| Compound | Symmetry | System | Functional | Remark | Highest phonon wavenumber at q = 0 (without LO–TO splitting) [cm^-1] |
|---|---|---|---|---|---|
| Ag2AlInSTe3 | P1 | - | MACE-MPA-0 (machine-learned potential) | without LO-TO splitting | 361 |
| ordered Ba0.5Sr0.5Te | R3m, rhombohedral | - | r2SCAN | without LO-TO splitting | 141 |
| Mg1 O6 V1 Y2 | R-3, rhombohedral | - | r2SCAN+U | has imaginary modes; without LO-TO splitting | 742 |
| In1 Sb1 Se3 | Cmc2_1, orthorhombic | - | SevenNet-l3i5+D3(BJ) (machine-learned potential) | without LO-TO splitting | 203 |
| ordered Sn0.5Ge0.5As | I-42d, tetragonal | - | PBEsol | without LO-TO splitting | 248 |
| B2 Ge1 O6 Zn1 | R-3, rhombohedral | - | r2SCAN | without LO-TO splitting | 1248 |
| Mg1 Pb2 S4 Sn1 | C2/m, monoclinic | - | PET-OMat-S (machine-learned potential) | without LO-TO splitting | 242 |
| Ga4 Ge1 Sb2 Se1 | I-42m, tetragonal | - | PET-MAD-S 1.6 (machine-learned potential) | without LO-TO splitting | 271 |
| C6H4N2Se | P21/c | - | PET-OMAD-S+D3(BJ) (machine-learned potential) | without LO-TO splitting | 3112 |
| Co2 Mo1 | Cmcm, orthorhombic | at 15 GPa | r2SCAN | without LO-TO splitting | 323 |
| Ca1 In2 Ni1 | Cmcm, orthorhombic | - | r2SCAN | without LO-TO splitting | 191 |
| La2 Lu1 O3 | P-3m1, trigonal | - | PBEsol | without LO-TO splitting | 422 |
| Hg1 In2 Te2 | P2_1/m, monoclinic | - | r2SCAN+rVV10 | without LO-TO splitting | 125 |
| Cd1 Mg1 Se3 Zn1 | Cm, monoclinic | - | PBEsol | without LO-TO splitting | 285 |
| Ac1 Cl1 S1 | F-43m, cubic | - | HSE06 | without LO-TO splitting | 220 |
| Ag1 Al1 Sr2 | Fm-3m, cubic | - | MACE-MPA-0 (machine-learned potential) | without LO-TO splitting | 148 |
| Cu1 Ho1 S2 | Pnma, orthorhombic | - | r2SCAN | without LO-TO splitting | 369 |
| Ge2 Lu2 O7 | C2/m, monoclinic | on the lattice of Lu2Si2O7 | r2SCAN | without LO-TO splitting | 1043 |
| O1 S8 W3 | Cmmm, orthorhombic | at 2 GPa | PBEsol | without LO-TO splitting | 550 |
| Li2Ti3Pd2AuIn3 | P3m1 | - | HSEsol | without LO-TO splitting | 410 |
| Cu2 Se5 Sr2 Ti1 | C2/m, monoclinic | - | PBEsol | without LO-TO splitting | 229 |
| LuGa2Ge2 | I4/mmm | - | PET-OMAD-S (machine-learned potential) | without LO-TO splitting | 244 |
| Sn2Si3 | Cm | on the lattice of Ge2Si3 | r2SCAN | without LO-TO splitting | 593 |
| Ga2 La1 Rh3 | P6/mmm, hexagonal | - | r2SCAN | has imaginary modes; without LO-TO splitting | 281 |